ScFe<sub>6</sub>Si<sub>6</sub> [P6/mmm, hexagonal]; r²SCAN; unscreened Drude ħω_p: 2.12 eV; minimum unscreened plasma energy over polarizations: 1.81 eV; energy of the lowest plasmon mode: 19.81 eV; percentage of solar radiation absorbed by an opaque slab: 47 %; VLT (10 nm film): 25 %; spectral width of the indefinite-permittivity range: 0.00 eV
Co<sub>8</sub>Si [I4/mmm, tetragonal]; r²SCAN; interband contribution to ε<sub>2</sub> at 3 eV: 13; interband contribution to ε<sub>2</sub> at 5 eV: 5.5
TlSr<sub>3</sub>NiO<sub>6</sub> [C2/c, monoclinic]; r2SCAN+U; hole effective mass m<sub>h</sub>* at 4° from [001]: 2.0 m_0; m*<sub>h</sub>,b: 6.8 m_0; m<sub>h</sub>* (4° from a*): 9.1 m_0
Ta<sub>3</sub>Cu<sub>2</sub>Al<sub>3</sub>(11-20) surface [P3m1, trigonal], 10.9 Å slab; r²SCAN; average DOS within approximately ±0.2 eV of the Fermi level: 0.477 states/eV per atom